First-principles data

[r2SCAN+rVV10] rhombohedral KRhTe2 (R-3m): electron effective mass for density of states calculations = 0.94 mₑ, effective density of states in the conduction band at 300 K = 2.3e+19 cm⁻³, ΔE to next CB = 1.12 eV, m_h = 1.5 mₑ, density of states effective mass of holes = 3.4 mₑ, VB effective density of states at 300 K = 1.6e+20 cm⁻³
[r2SCAN+rVV10] triclinic C18H12N4O4 (P-1): electron effective mass for density of states calculations = 7.8 mₑ, effective density of states in the conduction band at 300 K = 5.4e+20 cm⁻³, ΔE to next CB = 0.01 eV, m_h = 6.2 mₑ, density of states effective mass of holes = 6.8 mₑ, VB effective density of states at 300 K = 4.5e+20 cm⁻³
[r2SCAN+rVV10] monoclinic CsBa2YBr8 (P2/m): electron effective mass for density of states calculations = 2.3 mₑ, effective density of states in the conduction band at 300 K = 9e+19 cm⁻³, ΔE to next CB = 0.18 eV, m_h = 2.0 mₑ, density of states effective mass of holes = 3.7 mₑ, VB effective density of states at 300 K = 1.8e+20 cm⁻³
[r2SCAN meta-GGA] tetragonal RbBaBiO4 (I4mm): electron effective mass for density of states calculations = 0.72 mₑ, effective density of states in the conduction band at 300 K = 1.5e+19 cm⁻³, ΔE to next CB = 3.91 eV, m_h = 4.6 mₑ, density of states effective mass of holes = 11 mₑ, VB effective density of states at 300 K = 9e+20 cm⁻³
[r2SCAN+U] tetragonal Ba2AlMoO6 (I4/mmm): electron effective mass for density of states calculations = 2.6 mₑ, effective density of states in the conduction band at 300 K = 1e+20 cm⁻³, CB1–CB2 separation within the CBM spin channel = 0.18 eV, m_h = 2.8 mₑ, density of states effective mass of holes = 2.7 mₑ, VB effective density of states at 300 K = 1.1e+20 cm⁻³
[r2SCAN+rVV10] orthorhombic RbAgNpTe3 (Cmcm): electron effective mass for density of states calculations = 11 mₑ, effective density of states in the conduction band at 300 K = 8.9e+20 cm⁻³, CB1–CB2 separation within the CBM spin channel = 0.00 eV, m_h = 1.7 mₑ, density of states effective mass of holes = 3.7 mₑ, VB effective density of states at 300 K = 1.8e+20 cm⁻³
[r2SCAN meta-GGA] In2O3 (R-3): electron effective mass for density of states calculations = 0.21 mₑ, effective density of states in the conduction band at 300 K = 2.4e+18 cm⁻³, ΔE to next CB = 3.91 eV, m_h = 3.0 mₑ, density of states effective mass of holes = 11 mₑ, VB effective density of states at 300 K = 9.2e+20 cm⁻³
[r2SCAN meta-GGA] rhombohedral Ba3Dy4O9 (R32): electron effective mass for density of states calculations = 0.74 mₑ, effective density of states in the conduction band at 300 K = 1.6e+19 cm⁻³, ΔE to next CB = 0.94 eV, m_h = 3.1 mₑ, density of states effective mass of holes = 3.6 mₑ, VB effective density of states at 300 K = 1.7e+20 cm⁻³
[r2SCAN meta-GGA] monoclinic Li2Ag3PuO6 (C2/m): electron effective mass for density of states calculations = 1.5 mₑ, effective density of states in the conduction band at 300 K = 4.4e+19 cm⁻³, CB1–CB2 separation within the CBM spin channel = 0.11 eV, absolute energy difference between the majority- and minority-spin conduction band edges = 0.23 eV, m_h = 1.9 mₑ, density of states effective mass of holes = 5.0 mₑ
[r2SCAN+rVV10] monoclinic RbTl2UCl8 (P2/m): electron effective mass for density of states calculations = 8.5 mₑ, effective density of states in the conduction band at 300 K = 6.2e+20 cm⁻³, CB1–CB2 separation within the CBM spin channel = 0.00 eV, absolute energy difference between the majority- and minority-spin conduction band edges = 0.29 eV, m_h = 8.1 mₑ, density of states effective mass of holes = 9.7 mₑ
[r2SCAN meta-GGA] tetragonal ordered Rb0.25Na0.75Li3SiO4 (I4/m): electron effective mass for density of states calculations = 0.55 mₑ, effective density of states in the conduction band at 300 K = 1e+19 cm⁻³, ΔE to next CB = 1.44 eV, m_h = 3.9 mₑ, density of states effective mass of holes = 5.2 mₑ, VB effective density of states at 300 K = 3e+20 cm⁻³
[r2SCAN+rVV10] Rb2K2ZnSb2 (R-3m): electron effective mass for density of states calculations = 0.26 mₑ, effective density of states in the conduction band at 300 K = 3.3e+18 cm⁻³, ΔE to next CB = 1.44 eV, m_h = 3.0 mₑ, density of states effective mass of holes = 8.9 mₑ, VB effective density of states at 300 K = 6.7e+20 cm⁻³
[r2SCAN+rVV10] Fr2AuCl5 (I4mm): electron effective mass for density of states calculations = 5.5 mₑ, effective density of states in the conduction band at 300 K = 3.2e+20 cm⁻³, ΔE to next CB = 3.65 eV, m_h = 2.5 mₑ, density of states effective mass of holes = 3.1 mₑ, VB effective density of states at 300 K = 1.3e+20 cm⁻³
[r2SCAN+rVV10] cubic Tl2PdCl6 (Fm-3m): electron effective mass for density of states calculations = 1.3 mₑ, effective density of states in the conduction band at 300 K = 3.5e+19 cm⁻³, ΔE to next CB = 0.87 eV, m_h = 2.2 mₑ, density of states effective mass of holes = 12 mₑ, VB effective density of states at 300 K = 1e+21 cm⁻³
[r2SCAN meta-GGA] triclinic Ca2AgWO6 (P1): electron effective mass for density of states calculations = 6.7 mₑ, effective density of states in the conduction band at 300 K = 4.4e+20 cm⁻³, CB1–CB2 separation within the CBM spin channel = 2.48 eV, m_h = 11 mₑ, density of states effective mass of holes = 14 mₑ, VB effective density of states at 300 K = 1.4e+21 cm⁻³
[r2SCAN+rVV10] monoclinic Tl2CeSmS4 (P2/m): electron effective mass for density of states calculations = 4.0 mₑ, effective density of states in the conduction band at 300 K = 2e+20 cm⁻³, CB1–CB2 separation within the CBM spin channel = 0.00 eV, absolute energy difference between the majority- and minority-spin conduction band edges = 0.21 eV, density of states effective mass of holes = 13 mₑ, VB effective density of states at 300 K = 1.1e+21 cm⁻³